Calculated properties

Within r²SCAN+rVV10, P4/nmm ZrSiSe(001) on P42/mnm SnO2(100) (remark: this method failed a lab check: work of separation) is found to have a work of separation of 0.31 J/m².
Sc4BiS2 [Cmcm] was studied in r2SCAN meta-GGA, where its field gradient Vzz (Bi) equals -26.5 ×10²¹ V/m², its field gradient's asymmetry (Bi) equals 0.54, its quadrupole coupling size (Bi) equals 271 MHz, its highest NQR line (Bi) equals 44.1 MHz, its field gradient Vzz (S) equals 1.65 ×10²¹ V/m² and its field gradient's asymmetry (S) equals 0.90.
A F-for-O substitution in ZrGe2O6 [C2/c] (site 8f at 0.13 0.49 0.95) was studied in HSE06 hybrid DFT (remark: further charges may be stable), where its transition level above valence band (+1/-1) equals 4.16 eV and its transition level below conduction band (+1/-1) equals 1.89 eV.
Pd2ZrSn [Fm-3m] was studied in r2SCAN meta-GGA, where its colour CIELAB (L*) equals 71, its colour CIELAB (a*) equals 2, its colour CIELAB (b*) equals 1 and its colour CIELAB (C*) equals 3.